Calculated properties

r2SCAN gives tetragonal AgAl3Y (space group I4mm) a mean Bader basin volume V_Bader of Y of 17.1 Å3, a mean Bader basin volume V_Bader of Ag of 31.3 Å3 and a mean Bader basin volume V_Bader of Al of 16.5 Å3.
r2SCAN gives tetragonal Ag2CuSb (space group P4/mmm) a mean Bader basin volume V_Bader of Ag of 17.4 Å3, a mean Bader basin volume V_Bader of Cu of 13.9 Å3 and a mean Bader basin volume V_Bader of Sb of 22.3 Å3.
r2SCAN+U gives orthorhombic MnO4U (space group Imma) a mean Bader basin volume V_Bader of Mn of 9.9 Å3, a mean Bader basin volume V_Bader of U of 14.5 Å3 and a mean Bader basin volume V_Bader of O of 13.5 Å3.
r2SCAN predicts that monoclinic Ca4CuNi (space group C2/c) has a mean Bader basin volume V_Bader of Ca of 19.6 Å3, a mean Bader basin volume V_Bader of Ni of 40.1 Å3 and a mean Bader basin volume V_Bader of Cu of 50.7 Å3.
r2SCAN predicts that trigonal Cr8Nb3Ti (space group P3m1) has a mean Bader basin volume V_Bader of Ti of 10.2 Å3, a mean Bader basin volume V_Bader of Nb of 15.0 Å3 and a mean Bader basin volume V_Bader of Cr of 13.6 Å3.
r2SCAN+rVV10 gives triclinic C10H14AuF3N5O2P (space group P-1) a mean Bader basin volume V_Bader of F of 15.5 Å3.
r2SCAN+rVV10 predicts that NiBSe3 (space group C2/m) has a mean Bader basin volume V_Bader of Ni of 10.2 Å3, a mean Bader basin volume V_Bader of B of 6.6 Å3 and a mean Bader basin volume V_Bader of Se of 24.4 Å3.
r2SCAN predicts that tetragonal Pt12Si5 (space group P4/n) has a mean Bader basin volume V_Bader of Pt of 17.7 Å3 and a mean Bader basin volume V_Bader of Si of 8.0 Å3.